compound, symmetry, system, method, remark, result
BaZrCo2, P4/mmm, -, hybrid DFT (HSE06), -, wavenumber of the lowest-lying optical phonon at the Brillouin zone centre (negative if imaginary) 67.55 cm^-1
BaRh2Ge4S6, Pbca, "Ge vacancy defect, 8c (0.08, 0.62, 0.92)", r2SCAN with HSE06 band edges, further charges may be stable, "ZPL (h⁺ capture at q = -2) 1.08 eV; Franck–Condon shift for hole capture at charge -2 0.19 eV; ⟨ħω⟩ (h⁺ capture, initial q = -2) 23 meV; lower bound on the Huang–Rhys factor S for hole capture in charge state -2 8.5; crossing-point barrier for nonradiative multiphonon hole capture by the center in charge state -2 1.02 eV; luminescence band maximum for radiative capture of a hole by the defect with charge -2 0.89 eV"
SrFeO2Br, C2/m, -, r2SCAN+U, -, Vzz(Br) -3.92 ×10²¹ V/m²; EFG asymmetry parameter η at the Br site 0.55; magnitude of the Br quadrupole coupling constant 29.3 MHz; frequency of the uppermost Br NQR line 15.4 MHz
Y3Mg3PtCuGa, P-6, -, DFT (r2SCAN), -, elastic modulus c11 95.7 GPa; elastic modulus c12 45.2 GPa; elastic modulus c13 64.5 GPa; elastic modulus c33 94.7 GPa; elastic modulus c44 48.5 GPa
SrY2Se4, Fd-3m, -, B1WC, -, calculated minimum direct band gap 3.199 eV
Pt5Ni4Cu, P4/mmm, -, PET-OMat-S (machine-learned potential), -, ΔHf -0.10 eV/atom
LiAg(BF4)2, P-3m1, -, r2SCAN shifted to the HSE06 gap, -, zero-frequency electronic refractive index 1.39; high-frequency dielectric constant 1.93; 589 nm refractive index 1.39; birefringence in the long-wavelength limit 0.001; birefringence at a wavelength of 589 nm 0.001; Abbe number 120
Am3O4Br, Cmcm, -, DFT (r2SCAN), -, electron effective mass m* 5.10 m_0
Sc3Cu2Ga2, Immm, -, DFT (r2SCAN), -, imaginary part of the interband dielectric function at 0.5 eV 43; imaginary part of the interband dielectric function at 0.75 eV 35; imaginary part of the interband dielectric function at 1 eV 34; imaginary part of the interband dielectric function at 1.25 eV 35; imaginary part of the interband dielectric function at 1.5 eV 23; imaginary part of the interband dielectric function at 2 eV 13
L10 MnAl, -, "(101) slab, MnAl termination above MnAl", DFT (r2SCAN), -, outward relaxation of surface Mn atoms relative to the slab center 0.02 Å; outward relaxation of surface Al atoms relative to the slab center 0.12 Å
Mn3PtAs2, I-42d, -, DFT (r2SCAN), -, theoretical density 8.24 g/cm^3; formation energy with respect to competing phases 150 meV per atom; cohesive energy of the solid 3.92 eV/atom; D(EF) 0.16 per eV per atom
ordered PdGa0.25Al0.75, R-3m, -, DFT (r2SCAN), -, palladium 4d occupation number per atom 9.4; occupied Pd 4d band center relative to the Fermi level -4.06 eV; gallium 4s occupation number per atom 1.0; occupied Ga 4s band center relative to the Fermi level -7.94 eV; gallium 4p occupation number per atom 2.2; occupied Ga 4p band center relative to the Fermi level -4.31 eV